We ran DFT-HSE06 on F replacing O complexed with B replacing Si in α-quartz SiO2 and found that its association energy (positive means attraction) for B_Si (q = -1) + F_O (q = +1) → (B_Si-F_O) (q = 0) is 3.21 eV.